First-principles data

Crystal; Symmetry; Theory; Unscreened Drude plasma energy [eV]; Smallest eigenvalue of the unscreened plasma frequency tensor [eV]; Position of the lowest plasmon resonance [eV]; Plasmonic quality factor −ε1/ε2 at 633 nm; Solar absorptance αs (opaque) [%]; Visible light transmittance of a 10 nm film [%]
tetragonal Zn2ZrSc2; P4/mbm, No. 127; r²SCAN; 2.79; 2.28; 14.10; 0.56; 40; 39